With AM05, we obtain for ordered GeS₀.₂Se₀.₈ [C2/m] a unit-cell volume (20 atoms) of 421.9 Å³.
Calculations on AlCs₃F₆ [Fm3̄m] with WC yield a unit-cell volume of 781.1 Å³ and a number of formula units Z of 4.
With r2SCAN, we obtain for Ba2Ag3ZnIn4 [P-4m2] a unit-cell volume (Z = 1) of 266.7 Å³ and a volume per atom of 26.67 Å³.
Calculations on Al₁₆Pb₇SbTe₃₂ [I422] with HSEsol yield a unit-cell volume (Z = 2) of 3440 Å³.
With r2SCAN, we obtain for Pt₂La₅O₁₂ [C2/m] a unit-cell volume (Z = 2) of 587.5 Å³ and a volume per atom of 15.46 Å³.
Calculations on Pb₄RaNa₂ [I4/mmm] with r2SCAN yield a unit-cell volume of 463.4 Å³, a number of formula units Z of 2 and a volume per atom of 33.10 Å³.
With r2SCAN, we obtain for TiSi4C5 [I-4] a unit-cell volume (20 atoms) of 217.6 Å³.
Calculations on Mn3Si [Fm-3m] with MACE-MPA-0 (machine-learned potential) yield a unit-cell volume of 174.1 Å³, a number of formula units Z of 4 and a volume per atom of 10.88 Å³.
Calculations on tetrataenite (NiFe) with PBEsol yield a unit-cell volume of 21.50 Å³ and a number of atoms in the cell of 2.
With mBEEF, we obtain for Au₄BP [P4/mmm] a unit-cell volume of 96.85 Å³ and a number of formula units Z of 1.
Calculations on Ni₂CuI₆ [C2/m] with PBE+D3(BJ) (remark: not the ground state) yield a unit-cell volume (Z = 2) of 501.1 Å³.
Calculations on ZnCuSrH [P4/nmm] with r2SCAN yield a unit-cell volume of 150.6 Å³ and a number of formula units Z of 2.